Calculated properties

ScO (scandium(II) oxide) in R-3m, No. 166 was studied in r2SCAN, where its calculated electronic band gap equals 0.0 eV.
Gd2VAsO8 in I-4m2, No. 119 (superlattice with a 1 + 1 repeat) was studied in HISS, where its calculated electronic band gap equals 5.8 eV.